First-principles data

Compound & Space group & Method & Result \\
\hline
Ta3V2CN4 & P-6m2 & r2SCAN-L & volume of the conventional unit cell (Z = 1) 101.9 Å³ \\
In4AlGaSe3S3 & Cm & PBE+D3(BJ) & conventional cell volume 562.7 Å³; number of atoms in the cell 24 \\
DyTm3O6 & Ibca & r2SCAN & volume of the conventional unit cell (Z = 8) 1138 Å³ \\
NbNi2 & Cmcm & MACE-MPA-0 (machine-learned potential) & conventional cell volume (12 atoms) 160.5 Å³; volume per atom 13.37 Å³ \\